## tetragonal ScNiPdSi3 (space group I4/mmm, No. 139)
DFT-r2SCAN results
bulk elastic modulus: 149 GPa

## cubic KSbF6 (space group Fm-3m, No. 225)
DFT (LDA) results
electron band mass: 0.91 mₑ

## cubic V3W5 (space group Im-3m, No. 229)
DFT-r2SCAN results
density of states at the Fermi level with spin-orbit coupling: 0.49 per eV per atom
E_coh (SOC): 6.56 eV atom⁻¹

## Ge2TeSe4S2 (space group C2), -1% uniaxial strain along [010]
r²SCAN+rVV10 results
remark: without LO-TO splitting
maximum zone-center phonon frequency (no LO-TO splitting): 322 cm^-1

## monoclinic Tl2Co3ScF12 (space group C2/m, No. 12)
DFT-HSE06 results
maximum magnitude of the atomic-sphere moment μ(Co): 2.87 Bohr magnetons
maximum magnitude of the atomic-sphere moment μ(F): 0.12 Bohr magnetons

## tetragonal FrReO4 (space group I41/a, No. 88)
DFT-HSE06 results
theoretical smallest direct gap: 5.96 eV
theoretical SOC-corrected band gap: 5.83 eV
theoretical min. direct gap (incl. SOC): 5.83 eV

## tetragonal LiBa4CuO4(CO3)2 (space group I-42m, No. 121)
DFT-r2SCAN results
highest polar longitudinal optical phonon frequency: 1485 cm^-1

## zinc oxide (10-10)/silica(001) [P41212]
r²SCAN+rVV10 results
minimum atom–atom distance between film and substrate: 1.64 angstrom
interface dipole potential step ΔV: -3.95 eV

## tetragonal Hf3GeO8 (space group I-42m, No. 121)
DFT-PBEsol results
highest Γ-point phonon frequency of the simulation cell: 742.0 cm^-1

## hexagonal Zr5Al4 (space group P63/mcm, No. 193), neutral missing Al atom (V(Al)), Al-rich growth, Wyckoff site 2b at x = 0, y = 0, z = 0
DFT-r2SCAN results
unrelaxed formation energy E_f: 1.59 eV
change in total magnetic moment: 0.0 Bohr magnetons

## monoclinic Rb2DyTmSe4 (space group P2/m, No. 10)
r²SCAN+rVV10 results
electron DOS mass m_de: 1.2 mₑ
effective density of states in the conduction band at 300 K: 3.2e+19 per cm³
CB1–CB2 separation: 0.00 eV
hole eff. mass: 0.70 mₑ
density-of-states mass m_d* for holes: 1.4 mₑ
VB effective density of states at 300 K: 4.2e+19 per cm³

## La2AlLuO6 (space group Pm)
DFT-HSE06 results
theoretical E_g: 4.8 eV